Task: estimate the DFT (r2SCAN) result for BaSe2S (P-42_1m).
Answer: cell volume (8 atoms) 225.4 Å³

Task: estimate the DFT (PBEsol) result for SiSn (Fmmm).
Answer: cell volume 451.5 Å³ and number of atoms in the cell 16

Task: estimate the DFT (r2SCAN) result for WOSCl6 (C2).
Answer: cell volume 481.3 Å³ and number of atoms in the cell 18

Task: estimate the DFT (PBE) result for Sn5Ba (P6/mmm).
Answer: cell volume (Z = 1) 185.0 Å³

Task: estimate the DFT (r2SCAN) result for Sn5SiO12 (Cm).
Answer: cell volume (Z = 2) 574.1 Å³

Q: What does DFT (r2SCAN) give for MoW2MgN6 (Cmcm)?
A: The cell volume is 472.4 Å³ and the number of atoms in the cell is 40.

Q: What does hybrid DFT (HSE06) give for HfSrSiO5 (C2/c)?
A: The cell volume is 429.4 Å³ and the number of atoms in the cell is 32.

Q: What does SevenNet-0 (machine-learned potential) give for Ta4IrZn3 (Pmmm)?
A: The cell volume (Z = 1) is 128.2 Å³.

Task: estimate the MACE-MPA-0 (machine-learned potential) result for CoMnBa2O6 (P4/mmm).
Answer: cell volume (Z = 1) 131.2 Å³

Q: What does SevenNet-0 (machine-learned potential) give for GdSiO (C2/m)?
A: The cell volume (12 atoms) is 211.7 Å³.

Task: estimate the DFT (PBE) result for cubic NbSrO3.
Answer: cell volume 67.03 Å³ and number of formula units Z 1

Task: estimate the rev-vdW-DF2 result for SnZnTi2 (I4/mmm).
Answer: cell volume (8 atoms) 135.9 Å³ and volume per atom 16.99 Å³

Q: What does DFT (PBEsol) give for Ir3Pd2RuSi3 (Amm2)?
A: The cell volume is 250.7 Å³ and the number of atoms in the cell is 18.

Q: What does r²SCAN+U give for PdNiCs2Cl6 (P-6m2)?
A: The cell volume is 528.2 Å³ and the number of atoms in the cell is 20.

Task: estimate the BLYP result for cubic NbLiO3.
Answer: cell volume (5 atoms) 63.58 Å³

Task: estimate the HSEsol result for Ga16PdSr7Te16Se16 (C2).
Answer: cell volume 3255 Å³ and number of atoms in the cell 112

Task: estimate the hybrid DFT (HSE06) result for GaAl2InP3As (Amm2).
Answer: cell volume 357.0 Å³ and number of formula units Z 2

Q: What does DFT (r2SCAN) give for ordered CuTe0.25S0.75 (P3m1)?
A: The cell volume is 445.0 Å³ and the number of atoms in the cell is 24.

Task: estimate the DFT (r2SCAN) result for TiCaO3 (R3m).
Answer: cell volume (hexagonal axes) 173.9 Å³ and number of atoms in the cell 15

Q: What does DFT (r2SCAN) give for ZrLaN2 (P4/nmm)?
A: The cell volume (Z = 2) is 133.0 Å³ and the volume per atom is 16.63 Å³.

Q: What does hybrid DFT (HSE06) give for VTaSi2P2 (P4mm)?
A: The cell volume is 83.65 Å³ and the number of formula units Z is 1.

Q: What does DFT (r2SCAN) give for Fe22WB6 (F-43m)?
A: The cell volume (Z = 4) is 1212 Å³.

Task: estimate the SOGGA result for Ag3CuTi4Zr4 (I4mm).
Answer: cell volume 430.9 Å³ and number of atoms in the cell 24

Task: estimate the DFT (r2SCAN) result for CoNi2S6 (Pbca).
Answer: cell volume (36 atoms) 536.8 Å³

Q: What does WC give for CoNi3B4 (Pm)?
A: The cell volume is 63.00 Å³ and the number of atoms in the cell is 8.

Task: estimate the DFT (LDA) result for PtTiZr2 (P4/mmm).
Answer: cell volume (4 atoms) 72.35 Å³ and volume per atom 18.09 Å³

Q: What does DFT (PBEsol) give for MgY3N (Pm-3m)?
A: The cell volume is 112.2 Å³ and the number of atoms in the cell is 5.

Q: What does hybrid DFT (HSE06) give for W5MoNi2 (P-4m2)?
A: The cell volume (8 atoms) is 115.6 Å³ and the volume per atom is 14.44 Å³.

Q: What does DFT (r2SCAN) give for Cu6CaSb4 (P-6)?
A: The cell volume is 202.3 Å³, the number of atoms in the cell is 11 and the volume per atom is 18.39 Å³.

Task: estimate the PET-OMAD-S (machine-learned potential) result for GeSnO3 (Pm-3m).
Answer: cell volume (5 atoms) 64.43 Å³

Task: estimate the r²SCAN+rVV10 result for HfSe2 (P6_3/mmc).
Answer: cell volume 151.7 Å³ and number of atoms in the cell 6

Task: estimate the DFT (r2SCAN) result for Ni14AlAs (P4/mmm).
Answer: cell volume (16 atoms) 173.1 Å³